DFT results

Formula, Symmetry, Method, Remark, Net moment per formula unit [μB]
monoclinic Bi2FeO6Pd, "P21/c, monoclinic", r2SCAN+U, -, 0.00
layered perovskite K2La2O10Ti3, -, r²SCAN, -, 0.00
orthorhombic Co3Pd, "Cmmm, orthorhombic", GGA-PBE, another spin order may be lower, 5.58
tetragonal CaFeGe2Mn, "I-4m2, tetragonal", GGA-PBEsol, other calculations of this phase find no net moment, 3.47